| crystal | symmetry | method | remark | result |
|---|---|---|---|---|
| BaHg4Sb2 | #12 | MACE-MPA-0 (machine-learned potential) | - | conventional cell volume (Z = 2) 433.1 Å³ |
| Fe7TlN2 | P4/mmm | SCAN | doubtful | volume of the conventional unit cell (Z = 1) 118.7 Å³ |